r²SCAN+rVV10 shifted to the HSE06 gap predicts that Rb2CaBrCl3 (Immm, no. 71) has a zero-frequency electronic refractive index of 1.59, a clamped-ion dielectric permittivity ε(∞) of 2.54, a n(589 nm) of 1.61, an optical birefringence (λ → ∞) of 0.009, a birefringence at 589 nm of 0.010 and an Abbe value of 43.